Calculated properties

## orthorhombic PbMgO(TeO3) (space group No. 62)
r²SCAN+rVV10 results
volume per atom: 16 Å³/atom

## B2 MgAg (space group No. 221), under biaxial strain of +1.5% in the (001) plane
r²SCAN results
remark: doubtful: the k-mesh, or the interpolation on it, may be too coarse
electron-phonon resistivity at 300 K: 4 μΩ cm
experiment: unstrained MgAg (Pm-3m): resistivity = 4.873 μΩ cm

## trigonal ThInPo (space group No. 164)
r²SCAN results
volume per atom: 36 Å³/atom

## rhombohedral potassium iodate
r²SCAN results
net magnetic moment μ: 0.0 μB/atom

## monoclinic KCuAu2S2 (space group No. 13)
r²SCAN results
crystal density: 6.10 g cm⁻³
E_compound − E_competing phases: 3 meV per atom
cohesion energy: 3.46 eV atom⁻¹

## SrPdAs (space group P213)
r²SCAN+rVV10 results
formation energy per atom: -1.0 eV atom⁻¹

## wurtzite-derived zinc silicon nitride
GGA-PBE results
εs: 10

## rhombohedral ScBe4C3 (space group No. 166)
the learned potential PET-MAD, at its own relaxed structure and not DFT's results
V0 (MLIP-relaxed structure): 8.20 Å³/atom
MLIP formation energy (MLIP-relaxed structures): -0.320 eV atom⁻¹
ΔE_MLIP vs. competing phases (all phases MLIP-relaxed): 73 meV per atom